Simulation summary

* MnRhIr (Imm2): r²SCAN crystallographic density D_x 14.02 g/cm^3, formation energy ΔE_cp relative to the most competing phases 91 meV/atom, atomisation energy per atom 5.49 eV/atom, DOS at E_F 1.05 per eV per atom
* (SBr2)(POBr3) (P2_1/m): r2SCAN+D4 crystallographic density D_x 3.25 g/cm^3, formation energy ΔE_cp relative to the most competing phases 72 meV/atom